First-principles data

Ba2Pt3 (R-3m) by HSE06 -> mean density of states in a window of roughly ±0.2 eV centred on E_F 0.193 states/eV per atom, Hill shear modulus 26.60 GPa, Hill Young's modulus E_H 69.80 GPa, elastic stiffness c11 122.2 GPa, elastic stiffness c12 65.63 GPa, elastic stiffness c13 32.00 GPa